{"compound": "monoclinic HfO₂", "system": "Si–La defect pair (SiHf–LaHf)", "method": "DFT-HSE06", "remark": "some electrons of La_Hf–Si_Hf(-3) may be the host's own", "net spin magnetic moment ms at defect charge -3 [μB]": 0}
{"compound": "gallium nitride GaN", "system": "S–Ge defect pair (SN–GeGa)", "method": "DFT-HSE06", "net spin magnetic moment ms at defect charge +2 [μB]": 0}
{"compound": "bixbyite In₂O₃", "space_group": "Ia3̄", "system": "W–C defect pair (WIn–CO)", "method": "DFT-HSE06", "remark": "the host may rearrange around C_O–W_In(+8); C_O–W_In(+8) may not be converged; a level of C_O–W_In may be missing", "net spin magnetic moment ms at defect charge +8 [μB]": 1}
{"compound": "indium phosphide InP", "system": "P–Cd defect pair (PIn–CdIn)", "method": "DFT-HSE06", "net spin magnetic moment ms at defect charge +1 [μB]": 0, "net spin magnetic moment ms at defect charge 0 [μB]": 1, "net spin magnetic moment ms at defect charge -1 [μB]": 0}
{"compound": "baddeleyite (O₂Zr)", "system": "H–Cl defect pair (Hᵢ–Cl_O)", "method": "DFT-HSE06", "net spin magnetic moment ms at defect charge +4 [μB]": 0, "net spin magnetic moment ms at defect charge +2 [μB]": 0, "net spin magnetic moment ms at defect charge 0 [μB]": 0, "net spin magnetic moment ms at defect charge -1 [μB]": 1}
{"compound": "zinc-blende GaAs", "space_group": "F-43m", "system": "Ga on As's site next to Zn on Ga's site", "method": "DFT-HSE06", "remark": "another spin is within 0.1 eV", "net spin magnetic moment ms at defect charge +1 [μB]": 2}
{"compound": "3C-CSi", "space_group": "F4̄3m", "system": "O-for-C substitution (OC)", "method": "DFT-HSE06", "net spin magnetic moment ms at defect charge +2 [μB]": 0, "net spin magnetic moment ms at defect charge +1 [μB]": 1, "net spin magnetic moment ms at defect charge 0 [μB]": 0}
{"compound": "magnesium oxide MgO", "system": "Sc-for-Mg substitution (ScMg)", "method": "DFT-HSE06", "net spin magnetic moment ms at defect charge +1 [μB]": 0, "net spin magnetic moment ms at defect charge 0 [μB]": 1}
{"compound": "α-quartz O₂Si", "space_group": "P3₂21", "system": "B–As defect pair (BSi–AsSi)", "method": "DFT-HSE06", "remark": "the host may rearrange around As_Si–B_Si(-2)", "net spin magnetic moment ms at defect charge -2 [μB]": 0}
{"compound": "C", "space_group": "Fd-3m", "system": "S on C's site next to Si on C's site", "method": "DFT-HSE06", "net spin magnetic moment ms at defect charge +2 [μB]": 0, "net spin magnetic moment ms at defect charge +1 [μB]": 1, "net spin magnetic moment ms at defect charge 0 [μB]": 0, "net spin magnetic moment ms at defect charge -1 [μB]": 1}